Calculated properties

formula	symmetry	functional	B_RPA [GPa]
Y2CuSe	Cmcm	the RPA on the bulk modulus (on r2SCAN's orbitals)	79.4
wurtzite-derived BeSiN2	-	the RPA on the bulk modulus (on r2SCAN's orbitals)	237